r2SCAN, averaged at 300 K run on SbTeI (space group C2/m) finished: mean hole effective mass mh* = 0.75 mₑ